When Ge on Zr's site next to Sr on Zr's site in monoclinic ZrO2 in P21/c is calculated with HSE06 hybrid DFT, the metastable ε(2-/1-) − Ev is 1.44 eV, the metastable Ec − ε(2-/1-) is 3.77 eV, the metastable ε(3-/2-) − Ev is 4.59 eV, the metastable Ec − ε(3-/2-) is 0.62 eV, the metastable ε(4-/3-) − Ev is 3.88 eV and the metastable Ec − ε(4-/3-) is 1.33 eV.

When the Ge-Ge pair (Ge(La)–Ge(La)) in hexagonal La₂O₃ in P3̄m1 is calculated with r2SCAN meta-GGA, the metastable ε(1+/2+) − Ev is 2.74 eV, the metastable ε(0/1+) − Ev is 1.66 eV, the metastable ε(1-/0) − Ev is 3.63 eV and the metastable ε(2-/1-) − Ev is 2.15 eV.

When an In-site vacancy in InGaZnO₄ in P2/m (ordered alloy structure) is calculated with r2SCAN meta-GGA (remark: the host may rearrange around v_In(0)), the metastable ε(1-/0) − Ev is 0.08 eV.

We ran r2SCAN meta-GGA on the Al-Cl pair (Al(Zn)–Cl(Te)) in ZnTe (remark: the host may rearrange around Al_Zn–Cl_Te(0); Al_Zn–Cl_Te can rearrange into a lower defect) and found that its metastable ε(0/1+) − Ev is 0.71 eV.

When the Si-O pair (Si(Hf)–Oᵢ) in ferroelectric orthorhombic HfO₂ is calculated with HSE06 hybrid DFT (remark: some electrons of Si_Hf–O_i(-4) may be the host's own), the metastable ε(4-/3-) − Ev is 5.10 eV and the metastable Ec − ε(4-/3-) is 0.99 eV.

When the La-W pair (La(Hf)–W(Hf)) in ordered Hf₀.₅Zr₀.₅O₂ in Pc (ordered alloy structure) is calculated with PBE0 (remark: some electrons of La_Hf–W_Hf(-4) may be the host's own), the metastable ε(4-/3-) − Ev is 5.41 eV.

We ran HSE06 hybrid DFT on C on Si's site next to interstitial O in beta-Si3N4 in P63/m (remark: C_Si–O_i(+2) can rearrange into a lower defect; C_Si–O_i can rearrange into a lower defect; the host may rearrange around C_Si–O_i(+2)) and found that its metastable ε(1+/2+) − Ev is 0.19 eV and its metastable Ec − ε(1+/2+) is 5.58 eV.

We ran r2SCAN meta-GGA on the B-F pair (B(Si)–F(O)) in hafnon (HfSiO₄) and found that its metastable ε(1-/0) − Ev is 6.08 eV and its metastable ε(2-/1-) − Ev is 5.21 eV.

We ran r2SCAN meta-GGA on the Mg-H pair (Mg(B)–Hᵢ) in h-BN in P6₃/mmc and found that its metastable ε(1-/0) − Ev is 4.49 eV and its metastable ε(2-/1-) − Ev is 4.19 eV.

When the Se-H pair (Se(P)–Hᵢ) in InP is calculated with r2SCAN meta-GGA, the metastable ε(1+/2+) − Ev is 0.89 eV and the metastable ε(0/1+) − Ev is 0.21 eV.

When F on O's site next to a vacancy of Sc in cubic Sc2O3 in Ia-3 is calculated with r2SCAN meta-GGA, the metastable ε(1-/0) − Ev is 0.67 eV and the metastable ε(2-/1-) − Ev is 0.68 eV.

We ran HSE06 hybrid DFT on the F-N pair (F(O)–N(O)) in beta-Ga₂O₃ in C2/m and found that its metastable ε(2+/3+) − Ev is 0.29 eV and its metastable Ec − ε(2+/3+) is 3.89 eV.